crystal & space group & system & functional & result \\
\hline
orthorhombic Au3 Cs4 Na1 & Pmm2, No. 25 & - & r2SCAN meta-GGA & gold 5d density of states at the Fermi energy per eV per gold atom 0.006 \\
rhombohedral Fe1 Ir1 Mg2 O6 & R3, No. 146 & Ir-193 Moessbauer spectrometry & r2SCAN meta-GGA & isomer shift (IS) at the Ir site relative to Ir metal -0.21 mm/s \\
cubic Ca1 O6 Pb2 Zr1 & F$\bar{4}$3m, No. 216 & keeping the CaTiPb$_2$O$_6$ lattice & HSE06 hybrid DFT & calculated min. direct gap 4.593 eV; median optical transition energy 8.672 eV \\
rhombohedral Cl9 Cs3 Hg1 Mn2 & R$\bar{3}$m, No. 166 & - & HSE06 hybrid DFT & calculated minimum direct band gap 3.80 eV; calculated band gap including spin-orbit coupling 3.78 eV \\